DFT results

When ordered Cd$_{0.2}$Zn$_{0.8}$Se [I$\bar{4}$m2] is calculated with GGA-PBEsol, the unit cell volume (20 atoms) is 468.5 Å³.
When fluorite-type PtGa2 [Fm-3m] is calculated with GGA-PBE, the unit cell volume (12 atoms) is 217.6 Å³.
We ran r²SCAN on SnPb3STeSe2 [Pmm2] and found that its unit cell volume (Z = 1) is 240.5 Å³ and its volume per atom is 30.07 Å³.
When Co$_{3}$W [R$\bar{3}$m] is calculated with GGA-PBEsol, the unit cell volume (hexagonal axes, Z = 9) is 403.7 Å³ and the volume per atom is 11.21 Å³.